Simulation summary

HSEsol run on Rb2AuAs (space group Cmcm) finished: formation energy = -0.51 eV per atom
HSEsol run on CaCd2AsP (space group P-3m1) finished: formation energy = -0.68 eV per atom
PBE run on permanganate of potash (space group I41/a), treated as non-magnetic finished: formation energy = -1.55 eV per atom [expt.: KMnO4 (Pnma): formation enthalpy = -813.4 kJ/mol (298 K)]
PBE+D3(BJ) run on NbWSe4 (space group Pmmn), two-dimensional (2D) nanosheet, number of layers: 1 finished: formation energy = -0.57 eV per atom
r2SCAN run on Li4Ca3(CO3)5 (space group C2) finished: formation energy = -2.23 eV per atom
r2SCAN+rVV10 run on KNa2BP2 (space group Pnnm) finished: formation energy = -0.47 eV per atom
r2SCAN run on TiWN2 (space group P63/mmc) finished: formation energy = -0.97 eV per atom
r2SCAN+rVV10 run on Tl2SiCl6 (space group Fm-3m) finished: formation energy = -1.34 eV per atom
rev-vdW-DF2 run on AcBiTe (space group P4/nmm) finished: formation energy = -1.25 eV per atom
r2SCAN+rVV10 run on NaSc4Se5 (space group Immm) finished: formation energy = -1.83 eV per atom
LDA run on TaNbSi (space group P3m1) finished: formation energy = -0.05 eV per atom
r2SCAN run on La3YO6 (space group P3m1) finished: formation energy = -3.71 eV per atom
r2SCAN run on Hf2TaB4N (space group P63/mmc) finished: formation energy = -1.15 eV per atom
r2SCAN run on Ni3SnSbS2 (space group R-3m) finished: formation energy = -0.33 eV per atom
RPBE run on IrRhAl2 (space group P4/mmm), 2/2 superlattice finished: formation energy = -1.00 eV per atom
revTPSS run on germanium(IV) oxide (space group Cc) (remark: doubtful: it includes the strain energy of another functional's geometry) finished: formation energy = -1.49 eV per atom [expt.: GeO2 (amorphous): formation enthalpy = -128.3 kcal/mol, or -1.855 eV/atom (298 K, glass)]